Simulation summary

compound	space group	case	functional	longest distance from Cs to its first shell of neighbours [Å]	strain normal to the (001) plane [%]
Cs2Al2P2S	C2/m	-2% biaxial strain in the (001) plane	hybrid DFT (HSE06)	3.374	1.338